According to r²SCAN+rVV10 with HSE06 band edges, I-42d CuPN2(110) on Fm-3m LiI(110) has a valence band discontinuity ΔE_v (positive if higher in the film) of 0.13 eV and a conduction band discontinuity ΔE_c (positive if higher in the film) of -1.55 eV.
At the r²SCAN+rVV10 with HSE06 band edges level, a Fm-3m CaO(100)/P-3m1 CaMg2Sb2(0001) heterostructure shows a valence band discontinuity ΔE_v (positive if higher in the film) of -2.79 eV and a conduction band discontinuity ΔE_c (positive if higher in the film) of 1.35 eV.
According to r²SCAN+rVV10 with HSE06 band edges, a F-43m GaAs(110)/Fm-3m CeO2(110) heterostructure has a valence band discontinuity ΔE_v (positive if higher in the film) of 2.59 eV and a conduction band discontinuity ΔE_c (positive if higher in the film) of 0.41 eV.
At the r²SCAN+rVV10 with HSE06 band edges level, a P3221 SiO2(01-11)/P3121 GeO2(10-11) heterostructure shows a valence band discontinuity ΔE_v (positive if higher in the film) of 0.129 eV and a conduction band discontinuity ΔE_c (positive if higher in the film) of 2.56 eV.
At the r²SCAN+rVV10 with HSE06 band edges level, a Fm-3m KCl(100)/Fm-3m SrSe(100) heterostructure shows a valence band discontinuity ΔE_v (positive if higher in the film) of -3.27 eV and a conduction band discontinuity ΔE_c (positive if higher in the film) of 0.380 eV.
At the r²SCAN+rVV10 with HSE06 band edges level, a R-3c IrF3(10-14)/F-43m AlSb(110) heterostructure shows a valence band discontinuity ΔE_v (positive if higher in the film) of -1.17 eV and a conduction band discontinuity ΔE_c (positive if higher in the film) of 0.50 eV.
According to r²SCAN+rVV10 with HSE06 band edges, P42/mnm TiO2(110) on Pnma BiF3(010) has a valence band discontinuity ΔE_v (positive if higher in the film) of 1.91 eV.
At the r²SCAN+rVV10 with HSE06 band edges level, a Pn-3m SiC2N4(100)/I-4 BAsO4(100) heterostructure shows a valence band discontinuity ΔE_v (positive if higher in the film) of 2.53 eV and a conduction band discontinuity ΔE_c (positive if higher in the film) of 1.35 eV.
At the r²SCAN+rVV10 with HSE06 band edges level, a F-43m ZnS(110)/Fd-3m C(110) heterostructure shows a valence band discontinuity ΔE_v (positive if higher in the film) of -0.63 eV and a conduction band discontinuity ΔE_c (positive if higher in the film) of -2.53 eV.
According to r²SCAN+rVV10 with HSE06 band edges, a Pm-3m PbTiO3(100)/C2/c Ba2ZnO3(001) heterostructure has a valence band discontinuity ΔE_v (positive if higher in the film) of -0.125 eV and a conduction band discontinuity ΔE_c (positive if higher in the film) of -1.89 eV.
According to r²SCAN+rVV10 with HSE06 band edges, a F-43m AlAs(110)/P-3m1 SrMg2As2(0001) heterostructure has a valence band discontinuity ΔE_v (positive if higher in the film) of 0.08 eV and a conduction band discontinuity ΔE_c (positive if higher in the film) of 0.20 eV.
According to r²SCAN+rVV10, P-4m2 AlInAs2(112) [zincblende (110)] on P-4m2 InGaAs2(100) [zincblende (110)], fit 4 (remark: not checked against measurements) has a valence band discontinuity ΔE_v (positive if higher in the film) of -0.26 eV and a conduction band discontinuity ΔE_c (positive if higher in the film) of 0.63 eV.
At the r²SCAN+rVV10 with HSE06 band edges level, a Fm-3m NaI(100)/C2/m Al2O3(100) heterostructure shows a valence band discontinuity ΔE_v (positive if higher in the film) of 2.09 eV and a conduction band discontinuity ΔE_c (positive if higher in the film) of -0.0778 eV.
At the r²SCAN+rVV10 with HSE06 band edges level, a Fm-3m MgO(100)/Fd-3m Ge(111) heterostructure, fit 2 shows a valence band discontinuity ΔE_v (positive if higher in the film) of -3.22 eV and a conduction band discontinuity ΔE_c (positive if higher in the film) of 2.80 eV. In experiments on the interface of Ge with MgO, the valence band offset is 3.68 eV (Ge's edge is the higher, MgO film on n-type Ge(001), XPS core-level) and the conduction band offset is 3.48 eV (MgO's edge is the higher, from measured valence offset and band gaps 7.83 and 0.67 eV, XPS core-level).
At the r²SCAN+rVV10 with HSE06 band edges level, a Fm-3m Na2S(110)/F-43m Li2AgSb(110) heterostructure shows a valence band discontinuity ΔE_v (positive if higher in the film) of -3.42 eV and a conduction band discontinuity ΔE_c (positive if higher in the film) of -0.504 eV.
According to r²SCAN+rVV10 with HSE06 band edges, a Pnnm In4Se3(100)/I4/m Ga2Te5(101) heterostructure has a valence band discontinuity ΔE_v (positive if higher in the film) of 0.18 eV and a conduction band discontinuity ΔE_c (positive if higher in the film) of -0.69 eV.
At the r²SCAN+rVV10 with HSE06 band edges level, a Pnnm OsAs2(010)/Pmc21 InGaN2(100) [wurtzite (11-20)] heterostructure shows a valence band discontinuity ΔE_v (positive if higher in the film) of 0.644 eV and a conduction band discontinuity ΔE_c (positive if higher in the film) of 0.304 eV.
At the r²SCAN+rVV10 with HSE06 band edges level, a R-3 MgTiO3(10-14)/R3m GeTe(11-20) heterostructure shows a valence band discontinuity ΔE_v (positive if higher in the film) of -3.77 eV and a conduction band discontinuity ΔE_c (positive if higher in the film) of 0.787 eV.
At the r²SCAN+rVV10 with HSE06 band edges level, a Pnma LaFeO3(100)/Fd-3m MgAl2O4(110) heterostructure shows a valence band discontinuity ΔE_v (positive if higher in the film) of 0.99 eV and a conduction band discontinuity ΔE_c (positive if higher in the film) of -2.63 eV.
According to r²SCAN+rVV10 with HSE06 band edges, Fm-3m NaCl(100) on P63mc BeO(10-10) has a valence band discontinuity ΔE_v (positive if higher in the film) of 0.303 eV and a conduction band discontinuity ΔE_c (positive if higher in the film) of -2.61 eV.
According to r²SCAN+rVV10 with HSE06 band edges, a C2/m Lu2Si2O7(010)/P42/mnm MgF2(110) heterostructure has a valence band discontinuity ΔE_v (positive if higher in the film) of 3.87 eV and a conduction band discontinuity ΔE_c (positive if higher in the film) of 0.97 eV.
According to r²SCAN+rVV10 with HSE06 band edges, a P-4m2 AlInP2(100) [zincblende (110)]/I41/amd Mg2NF(001) heterostructure has a valence band discontinuity ΔE_v (positive if higher in the film) of 1.23 eV and a conduction band discontinuity ΔE_c (positive if higher in the film) of -0.256 eV.
According to r²SCAN+rVV10 with HSE06 band edges, a P42/mnm MgF2(100)/P4/nmm BaHI(001) heterostructure has a valence band discontinuity ΔE_v (positive if higher in the film) of -5.56 eV and a conduction band discontinuity ΔE_c (positive if higher in the film) of 0.582 eV.
According to r²SCAN+rVV10 with HSE06 band edges, a C2/m Lu2Si2O7(110)/Fdd2 Sr3P4(100) heterostructure has a valence band discontinuity ΔE_v (positive if higher in the film) of -3.15 eV and a conduction band discontinuity ΔE_c (positive if higher in the film) of 2.07 eV.